Simulation summary

| compound | symmetry | functional | remark | result |
|---|---|---|---|---|
| Ru2Cu7PtAl4 | Amm2 | r2SCAN | - | volume of the unit cell 366.3 Å³; number of formula units Z 2 |
| Sr₂Pd₂In₃ intermetallic | C2/m | PBEsol | - | volume of the unit cell 341.5 Å³; number of atoms in the cell 14; volume per atom 24.40 Å³ |
| C22H18N4O2 | P-1 | r²SCAN+rVV10 | - | volume of the unit cell (46 atoms) 421.4 Å³ |
| KBiF₆ (potassium hexafluorobismuthate(V)) | R3̄ | r2SCAN | - | volume of the unit cell (hexagonal axes, Z = 3) 366.2 Å³ |
| TiAs (titanium monoarsenide) | P6₃/mmc | PBEsol | - | volume of the unit cell (8 atoms) 134.1 Å³ |
| PbO | P213 | r2SCAN | - | volume of the unit cell (8 atoms) 157.9 Å³ |
| vanadium ruthenium oxide (VRuO₄) | Cmmm | CHGNet 0.3.0 (machine-learned potential) | doubtful: it relaxed to a cell whose proportions differ from the given one's by over 8% | volume of the unit cell (Z = 2) 127.9 Å³; volume per atom 10.65 Å³ |
| Ag2HgS2 | P21/c | r2SCAN | - | volume of the unit cell 239.5 Å³; number of atoms in the cell 10 |
| Sc₂Rh₄InAl intermetallic | P4/mmm | HSE06 | - | volume of the unit cell 123.7 Å³; number of atoms in the cell 8 |
| GeAsO3 | Fm-3m | SevenNet-l3i5 (machine-learned potential) | - | volume of the unit cell (40 atoms) 470.5 Å³ |
| Nb₆CrRu₅ intermetallic | Cmmm | r2SCAN | - | volume of the unit cell (Z = 2) 373.4 Å³ |
| LaAgIn3 | I4mm | PBEsol | - | volume of the unit cell 248.1 Å³; number of atoms in the cell 10 |
| tin lead silicide (Sn₂PbSi) | C2/m | PBEsol | - | volume of the unit cell (16 atoms) 509.6 Å³; volume per atom 31.85 Å³ |
| potassium titanium nitride (KTi₃N₄) | R3̄m | r2SCAN | - | volume of the unit cell (hexagonal axes) 267.4 Å³; number of formula units Z 3 |
| B1 praseodymium monoarsenide | - | revPBE+D3 | - | volume of the unit cell 215.5 Å³; number of atoms in the cell 8 |
| LiRh2Si | Fm-3m | r2SCAN | - | volume of the unit cell 189.4 Å³; number of formula units Z 4; volume per atom 11.84 Å³ |
| cubic silicon diphosphide | - | r2SCAN | - | volume of the unit cell 187.7 Å³; number of atoms in the cell 12 |
| Ba₃B₁₂O₂ | I4/mmm | r2SCAN | - | volume of the unit cell (Z = 2) 420.9 Å³ |
| KCuMnSe2 | I-4m2 | r2SCAN | - | volume of the unit cell 228.7 Å³; number of atoms in the cell 10; volume per atom 22.87 Å³ |
| Cu₁₅Sn₄ intermetallic | I4̄3d | r2SCAN | - | volume of the unit cell 1049 Å³; number of formula units Z 4 |
| BaSr2MgSi2O8 | P-3m1 | vdW-DF3-opt2 | - | volume of the unit cell (Z = 1) 184.2 Å³ |
| Zr2Si | P-62m | PET-MAD-S 1.6 (machine-learned potential) | - | volume of the unit cell (Z = 3) 179.0 Å³ |
| KCeIO₆ | P312 | r²SCAN+rVV10 | - | volume of the unit cell (Z = 1) 153.1 Å³; volume per atom 17.01 Å³ |
| calcium mercury selenide (Ca₂HgSe₃) | P3̄m1 | r²SCAN+rVV10 | - | volume of the unit cell 150.5 Å³; number of formula units Z 1 |
| Zn₃Hg₃S₄Te₂ | P3m1 | r2SCAN | - | volume of the unit cell 307.1 Å³; number of formula units Z 1 |
| perovskite KCuF3 | I4/mcm | optB86b-vdW | - | volume of the unit cell (Z = 4) 267.0 Å³; volume per atom 13.35 Å³ |
| Cs3Pb3Bi | P21/m | r2SCAN | - | volume of the unit cell (14 atoms) 727.7 Å³ |
| lanthanum ruthenium gallium boride (LaRu₂Ga₂B) | P4/mmm | r2SCAN | - | volume of the unit cell (Z = 1) 99.12 Å³ |
| potassium zinc sulfide (K₂ZnS₂) | Ibam | r2SCAN | - | volume of the unit cell 523.5 Å³; number of atoms in the cell 20 |
| Si (elemental silicon) | Pm3̄m | WC | - | volume of the unit cell 16.08 Å³; number of atoms in the cell 1; volume per atom 16.08 Å³ |
| ZrAuAl intermetallic | Cmcm | PBEsol | - | volume of the unit cell 215.0 Å³; number of formula units Z 4 |
| zirconium tantalum carbide (Zr₂TaC₂) | R3̄m | r2SCAN | - | volume of the unit cell (hexagonal axes) 218.6 Å³; number of atoms in the cell 15 |